Cs2CaH2F2 (I4/mmm) by r2SCAN => mean electron effective mass 0.65 m_e
VPd2Pt9 (P4/mmm) by r2SCAN => site moments (V) 1.34 μB, site moments (Pd) -0.07 μB
tetragonal PtS by r2SCAN => mean Bader charge (Pt) 0.31 e, mean Bader charge (S) -0.31 e
Lu15IrO24 (R-3) by r2SCAN => volume 13.9 Å³/atom
Ba2VN3 (Cmce) by r2SCAN => mean electron effective mass 0.77 m_e
Sc4Pd2Cu3 (C2/m) by r2SCAN => electrons per atom (filled shells, Sc 3d) 1.9, band centre from the Fermi level (filled shells, Sc 3d) -2.16 eV, electrons per atom (filled shells, Pd 4d) 9.3, band centre from the Fermi level (filled shells, Pd 4d) -3.68 eV, electrons per atom (filled shells, Cu 3d) 9.7, band centre from the Fermi level (filled shells, Cu 3d) -3.29 eV
CuMg2TeO6 (P1) by r2SCAN => electron mass (at 6° from a) 8.9 m_e, electron mass (at 8° from c) 17 m_e
Ba2ZnSb2 (Ibam), calculated at 300 K by r²SCAN+rVV10 => median free path (heat carriers) 23 nm, median speed (heat carriers) 1.7 km/s, median lifetime (heat carriers) 11 ps
Ba7Cl2F12 (P-6) by r²SCAN shifted to the HSE06 gap => onset of direct absorption at 1 per μm 7.92 eV, theoretical onset above band gap 0.32 eV, onset of direct absorption at 10 per μm 8.69 eV, direct absorption at 589 nm 0.00 per μm, efficiency of an ideal solar cell 0.5 μm thick by direct absorption 0.0 %
BaBiO2I (Cmcm) by r2SCAN => bulk over shear modulus 1.90, longitudinal sound speed 3.10 km/s, transverse sound speed 1.73 km/s, mean sound speed 1.92 km/s, Debye temperature 194 K, minimum lattice thermal conductivity 0.42 W/(m K)
Hf0.7Ga0.3O1.85/In2AsP interface by dielectric-dependent PBE0 (remark: a learned potential made the glass; this method failed its lab check) => theoretical insulator gap 5.968 eV
KPrSiS4 (P2_1) by r²SCAN+rVV10 shifted to the HSE06 gap => refractive index at 589 nm (nearly perpendicular to the ab plane) 2.21, refractive index at 589 nm (along b) 2.24, refractive index at 589 nm (at 8° from a) 2.30
Y2CuSe4 (P2_1/m) by r2SCAN => field gradient Vzz (Cu) 3.41 ×10²¹ V/m², field gradient's asymmetry (Cu) 0.63, quadrupole coupling size (Cu) 18.1 MHz, highest NQR line (Cu) 9.65 MHz
Ni8Pt (I4/mmm), (101) surface by r2SCAN => surface energy 2.36 J/m2
Na2PdSnF8 (P-1) by r2SCAN => energy above hull 57 meV/atom, cohesive energy 3.88 eV/atom, density 4.11 g/cm³, formation energy with spin-orbit coupling -2.499 eV/atom
C2H5CuO4P (P2_1/c) by r²SCAN+rVV10 shifted to the HSE06 gap => refractive index at long wavelengths 1.63, electronic permittivity 2.65, refractive index at 589 nm 1.65, birefringence at long wavelengths 0.098, birefringence at 589 nm 0.109, Abbe number 41